Simulation summary

formula; symmetry; functional; result
hexagonal potassium copper hydride KCuH3; P63/mmc, #194; DFT (r2SCAN); lowest optical phonon at the zone centre (negative if imaginary) 82.04 cm⁻¹
tavorite LiFe(SO4)F; P-1; hybrid DFT (HSE06); theoretical least direct gap 4.18 eV